DFT results

Rb$_{3}$SbS$_{3}$ (space group P2$_{1}$3) was studied in r2SCAN+rVV10 and r2SCAN, where its maximum longitudinal piezoelectric coefficient e$_{33}$* equals 0.04 C m⁻², its largest longitudinal piezoelectric modulus d equals 2.6 pC/N, its largest shear piezoelectric strain coefficient equals 4.6 pC/N, its abs(d$_{h}$) equals 0.0 pC/N, its largest longitudinal piezoelectric voltage constant equals 39.5 mV m/N and its largest squared thickness coupling factor equals 0.1 %.
Within r2SCAN, Ba3B2N4 (space group P212121) is found to have a maximum longitudinal piezoelectric coefficient e$_{33}$* of 0.21 C m⁻², a largest longitudinal piezoelectric modulus d of 4.2 pC/N, a largest shear piezoelectric strain coefficient of 9.4 pC/N, an abs(d$_{h}$) of 0.0 pC/N, a largest longitudinal piezoelectric voltage constant of 29.3 mV m/N and a largest squared thickness coupling factor of 0.3 %.